First-principles data

## Y2MnV2Si3O12 (I41/acd)
r2SCAN+U results
cell volume (Z = 8): 1765 Å³

## K₃ScH₂F₄ (C2/m)
DFT (PBEsol) results
cell volume (20 atoms): 350.6 Å³

## Mo₃W (Pm-3n)
DFT-LDA results
volume of the unit cell (8 atoms): 123.9 Å³

## KCuO (I4₁/acd)
hybrid DFT (HSE06) results
unit cell volume: 956.6 Å³
number of atoms in the cell: 48
volume per atom: 19.93 Å³

## Ba₃NiO₄ (R-3c)
hybrid DFT (HSE06) results
unit cell volume (hexagonal axes): 884.8 Å³
number of formula units Z: 6

## InSbSeTe₂ (R3m)
rev-vdW-DF2 results
unit-cell volume (hexagonal axes): 452.1 Å³
number of formula units Z: 3

## Sn₃PbSe₂S₂ (P4/mmm)
vdW-DF2 results
conventional cell volume (Z = 1): 246.7 Å³
volume per atom: 30.84 Å³

## HfZrBi (P4/nmm)
DFT (r2SCAN) results
unit cell volume: 140.9 Å³
number of formula units Z: 2
volume per atom: 23.48 Å³

## Ru₇Pd (Im-3m)
HSEsol results
unit cell volume: 216.0 Å³
number of atoms in the cell: 16
volume per atom: 13.50 Å³

## In₄AlGaAs₄Sb₂ (P1)
PET-OMAD-S (machine-learned potential) results
cell volume: 338.7 Å³
number of atoms in the cell: 12

## SnGeP2 (I-42d)
DFT (r2SCAN) results
unit cell volume: 364.1 Å³
number of formula units Z: 4
volume per atom: 22.75 Å³

## MgCd₂Hg₂Se₅ (C2)
hybrid DFT (HSE06) results
unit cell volume: 1145 Å³
number of formula units Z: 4
volume per atom: 28.63 Å³

## diamond-cubic Ge (Fd-3m)
hybrid DFT (HSE06) results
cell volume (8 atoms): 183.8 Å³

## La₄Y₂C₃Se₃ (C2/m)
vdW-DF3-opt1 results
unit-cell volume (Z = 2): 543.5 Å³

## Co₄AgCu (Amm2)
DFT (PBEsol) results
volume of the conventional unit cell: 140.0 Å³
number of atoms in the cell: 12
volume per atom: 11.66 Å³

## Ba₅Bi₂OTe (P4/mmm)
MACE-MPA-0 (machine-learned potential) results
conventional cell volume: 364.0 Å³
number of formula units Z: 1
volume per atom: 40.45 Å³

## ZrPdGa (P-6m2)
SG4 results
cell volume V: 50.28 Å³
number of formula units Z: 1

## VIr₂N (R3m)
DFT (r2SCAN) results
cell volume (hexagonal axes): 826.6 Å³
number of formula units Z: 18

## TaWAs₂ (Pmm2)
PET-OMAD-S (machine-learned potential) results
unit cell volume (4 atoms): 65.74 Å³

## BiCuSeO (P4/nmm)
vdW-DF results
unit-cell volume (8 atoms): 152.1 Å³
volume per atom: 19.02 Å³

## Mg₂La₃Ga (Cmmm)
SevenNet-l3i5 (machine-learned potential) results
unit cell volume: 357.7 Å³
number of atoms in the cell: 12

## β-Ti
DFT (PBEsol) results
unit cell volume (2 atoms): 33.06 Å³

## ZrWN2 (P4/mmm)
DFT (PBE) results
unit cell volume: 44.55 Å³
number of formula units Z: 1

## CdSnO₂ (P4mm)
rev-vdW-DF2 results
unit-cell volume: 69.64 Å³
number of formula units Z: 1

## TiPt₄Al (Cmmm)
hybrid DFT (HSE06) results
volume of the conventional unit cell: 179.5 Å³
number of atoms in the cell: 12

## AgAu8In3 (R3m)
DFT (r2SCAN) results
conventional cell volume (hexagonal axes, Z = 3): 726.7 Å³
volume per atom: 20.19 Å³

## CuMg₃Zn₂ (Amm2)
PET-OMat-S (machine-learned potential) results
cell volume: 219.0 Å³
number of atoms in the cell: 12

## LaLiAuAg (R3m)
HSE03 results
unit cell volume (hexagonal axes, 12 atoms): 273.9 Å³
volume per atom: 22.82 Å³

## MnP-type MoAs (Pnma)
r2SCAN+rVV10 results
cell volume V: 129.0 Å³
number of atoms in the cell: 8

## InP (P-6m2)
DFT-LDA results
unit-cell volume (2 atoms): 41.39 Å³
volume per atom: 20.70 Å³

## CuCrCl4F (C2/c)
r2SCAN+U results
volume of the conventional unit cell (28 atoms): 637.3 Å³
volume per atom: 22.76 Å³

## V₃Si₂ (P4/mbm)
DFT (r2SCAN) results
volume of the conventional unit cell (10 atoms): 129.9 Å³